Formula	Space group	Functional	Elastic constant C44 [GPa]	Poisson's ratio (Hill average)	Longitudinal speed of sound in a polycrystal [km/s]	Transverse speed of sound in a polycrystal [km/s]	Elastic Debye temperature [K]
rhombohedral FeCo$_2$Ni$_2$	#160	MEAM (force field)	72.43	0.325	6.078	3.097	462.1
rhombohedral Nb$_2$Ni$_3$Co	#166	MACE-MPA-0 (machine-learned potential)	85.21	0.325	6.114	3.111	441.8
Y2HfP3	P-3m1	PET-OMAD-S (machine-learned potential)	95.46	0.232	5.628	3.326	403.0
Sc2SeS	R-3m	MACE-MPA-0 (machine-learned potential)	58.51	0.254	5.798	3.331	412.4